HSEsol gives Al₂CuPN₄ in I4̄2m, #121 a net moment per formula unit of 0.00 μB.